DFT results

Sc4Te5Se in C2/m
functional: r2SCAN+rVV10
DOS-weighted average phonon frequency ωav: 135 cm^-1
Debye temperature θD from the average phonon frequency: 258 K
largest frequency gap in the phonon band structure: 0 cm^-1
phonon zero-point energy EZP: 25.0 meV atom⁻¹
cv at 298 K: 0.267 J/(g K)

YIn3Se4 in R-3m
functional: r2SCAN+rVV10
DOS-weighted average phonon frequency ωav: 103 cm^-1
Debye temperature θD from the average phonon frequency: 198 K
largest frequency gap in the phonon band structure: 0 cm^-1
phonon zero-point energy EZP: 19.2 meV atom⁻¹
cv at 298 K: 0.260 J/(g K)

Fe3(PO4)2(OH)2 in P21/c
functional: r2SCAN+U
average vibrational frequency of the iron atoms: 232 cm^-1
average vibrational frequency of the hydrogen atoms: 1693 cm^-1
average vibrational frequency of the phosphorus atoms: 642 cm^-1
average vibrational frequency of the oxygen atoms: 493 cm^-1

NbMnP in Pnma
functional: r2SCAN
average vibrational frequency of the niobium atoms: 176 cm^-1
average vibrational frequency of the manganese atoms: 232 cm^-1
average vibrational frequency of the phosphorus atoms: 339 cm^-1

Ca2RuSbO6 in P21/c
functional: r2SCAN
average vibrational frequency of the calcium atoms: 221 cm^-1
average vibrational frequency of the ruthenium atoms: 235 cm^-1
average vibrational frequency of the antimony atoms: 238 cm^-1
average vibrational frequency of the oxygen atoms: 420 cm^-1

ZnIn2SnSb4 in I-42m
functional: r2SCAN+rVV10
DOS-weighted average phonon frequency ωav: 123 cm^-1
Debye temperature θD from the average phonon frequency: 236 K
largest frequency gap in the phonon band structure: 0 cm^-1
phonon zero-point energy EZP: 22.8 meV atom⁻¹
cv at 298 K: 0.214 J/(g K)

sodium orthoborate in P21/c
functional: r2SCAN
average vibrational frequency of the sodium atoms: 210 cm^-1
average vibrational frequency of the boron atoms: 888 cm^-1
average vibrational frequency of the oxygen atoms: 442 cm^-1

Na2CaV4O12 in P4/nbm
functional: r2SCAN
average vibrational frequency of the sodium atoms: 171 cm^-1
average vibrational frequency of the calcium atoms: 200 cm^-1
average vibrational frequency of the vanadium atoms: 402 cm^-1
average vibrational frequency of the oxygen atoms: 433 cm^-1

Na2Cd3Br8 in C2/m
functional: r2SCAN+rVV10
average vibrational frequency of the sodium atoms: 149 cm^-1
average vibrational frequency of the cadmium atoms: 94 cm^-1
average vibrational frequency of the bromine atoms: 99 cm^-1

Gd2W2O7 in I41/a
functional: r2SCAN+U
average vibrational frequency of the gadolinium atoms: 123 cm^-1
average vibrational frequency of the tungsten atoms: 177 cm^-1
average vibrational frequency of the oxygen atoms: 427 cm^-1

D03 Ta3W in Fm-3m
functional: r2SCAN
average vibrational frequency of the tantalum atoms: 133 cm^-1
average vibrational frequency of the tungsten atoms: 130 cm^-1

K5CuPoO2 in P4/mmm
functional: r2SCAN+rVV10
average vibrational frequency of the potassium atoms: 116 cm^-1
average vibrational frequency of the copper atoms: 176 cm^-1
average vibrational frequency of the polonium atoms: 56 cm^-1
average vibrational frequency of the oxygen atoms: 333 cm^-1

HgZnTe2 in R3m
functional: r2SCAN+rVV10
average vibrational frequency of the mercury atoms: 63 cm^-1
average vibrational frequency of the zinc atoms: 130 cm^-1
average vibrational frequency of the tellurium atoms: 112 cm^-1

InAlO3 in Pnma
functional: r2SCAN
average vibrational frequency of the indium atoms: 168 cm^-1
average vibrational frequency of the aluminum atoms: 414 cm^-1
average vibrational frequency of the oxygen atoms: 476 cm^-1

rhombohedral Sb2Se3 in R-3m
functional: r2SCAN+rVV10
average vibrational frequency of the antimony atoms: 92 cm^-1
average vibrational frequency of the selenium atoms: 114 cm^-1

yttrium fluoride in Cmcm
functional: r2SCAN
average vibrational frequency of the yttrium atoms: 195 cm^-1
average vibrational frequency of the fluorine atoms: 306 cm^-1

Bi4Se3S3 in Pmc21
functional: r2SCAN+rVV10
average vibrational frequency of the bismuth atoms: 73 cm^-1
average vibrational frequency of the selenium atoms: 130 cm^-1
average vibrational frequency of the sulfur atoms: 203 cm^-1

PbBi2CdO6 in R3
functional: r2SCAN
average vibrational frequency of the lead atoms: 132 cm^-1
average vibrational frequency of the bismuth atoms: 98 cm^-1
average vibrational frequency of the cadmium atoms: 128 cm^-1
average vibrational frequency of the oxygen atoms: 350 cm^-1

monoclinic double perovskite strontium yttrium niobate
functional: r2SCAN
average vibrational frequency of the strontium atoms: 128 cm^-1
average vibrational frequency of the yttrium atoms: 204 cm^-1
average vibrational frequency of the niobium atoms: 250 cm^-1
average vibrational frequency of the oxygen atoms: 382 cm^-1

rubidium hydrosulfide in P21/m
functional: r2SCAN+rVV10
average vibrational frequency of the rubidium atoms: 70 cm^-1
average vibrational frequency of the hydrogen atoms: 1088 cm^-1
average vibrational frequency of the sulfur atoms: 142 cm^-1

Ba3MgSi2 in Ibam
functional: r2SCAN
average vibrational frequency of the barium atoms: 72 cm^-1
average vibrational frequency of the magnesium atoms: 189 cm^-1
average vibrational frequency of the silicon atoms: 187 cm^-1

Mn2FeGe5 in P-4n2
functional: r2SCAN
DOS-weighted average phonon frequency ωav: 181 cm^-1
Debye temperature θD from the average phonon frequency: 347 K
largest frequency gap in the phonon band structure: 0 cm^-1
phonon zero-point energy EZP: 33.6 meV atom⁻¹
cv at 298 K: 0.351 J/(g K)

VRhAs in Pnma
functional: r2SCAN
DOS-weighted average phonon frequency ωav: 192 cm^-1
Debye temperature θD from the average phonon frequency: 368 K
largest frequency gap in the phonon band structure: 0 cm^-1
phonon zero-point energy EZP: 35.7 meV atom⁻¹
cv at 298 K: 0.303 J/(g K)

Bi(SO4)F in C2/m
functional: r2SCAN
average vibrational frequency of the bismuth atoms: 99 cm^-1
average vibrational frequency of the sulfur atoms: 678 cm^-1
average vibrational frequency of the oxygen atoms: 479 cm^-1
average vibrational frequency of the fluorine atoms: 262 cm^-1

Cs2LiInCl6 in R-3m
functional: r2SCAN+rVV10
average vibrational frequency of the cesium atoms: 55 cm^-1
average vibrational frequency of the lithium atoms: 227 cm^-1
average vibrational frequency of the indium atoms: 135 cm^-1
average vibrational frequency of the chlorine atoms: 151 cm^-1

CuMn(PO4)2 in P21/m
functional: r2SCAN+U
average vibrational frequency of the copper atoms: 256 cm^-1
average vibrational frequency of the manganese atoms: 252 cm^-1
average vibrational frequency of the phosphorus atoms: 608 cm^-1
average vibrational frequency of the oxygen atoms: 510 cm^-1

RhSi2O(PO4)3 in P321
functional: r2SCAN
average vibrational frequency of the rhodium atoms: 254 cm^-1
average vibrational frequency of the silicon atoms: 610 cm^-1
average vibrational frequency of the phosphorus atoms: 648 cm^-1
average vibrational frequency of the oxygen atoms: 548 cm^-1

chromium diantimonide in Pnnm
functional: r2SCAN
DOS-weighted average phonon frequency ωav: 147 cm^-1
Debye temperature θD from the average phonon frequency: 281 K
largest frequency gap in the phonon band structure: 13 cm^-1
phonon zero-point energy EZP: 27.3 meV atom⁻¹
cv at 298 K: 0.241 J/(g K)
measured: Debye temperature = 290 K (marcasite/loellingite type, 90 K, calorimetric, maximum of the temperature-dependent Debye temperature)

Ba4Nb2O9 in P63/m
functional: r2SCAN
average vibrational frequency of the barium atoms: 98 cm^-1
average vibrational frequency of the niobium atoms: 253 cm^-1
average vibrational frequency of the oxygen atoms: 371 cm^-1

Ba2GeTe5 in Cm
functional: r2SCAN+rVV10
average vibrational frequency of the barium atoms: 64 cm^-1
average vibrational frequency of the germanium atoms: 173 cm^-1
average vibrational frequency of the tellurium atoms: 86 cm^-1

Sr2Bi2Te5 in P-3m1
functional: r2SCAN+rVV10
average vibrational frequency of the strontium atoms: 111 cm^-1
average vibrational frequency of the bismuth atoms: 67 cm^-1
average vibrational frequency of the tellurium atoms: 90 cm^-1

MgBr2·2H2O in C2/m
functional: r2SCAN+rVV10
average vibrational frequency of the magnesium atoms: 254 cm^-1
average vibrational frequency of the oxygen atoms: 388 cm^-1
average vibrational frequency of the hydrogen atoms: 1609 cm^-1
average vibrational frequency of the bromine atoms: 99 cm^-1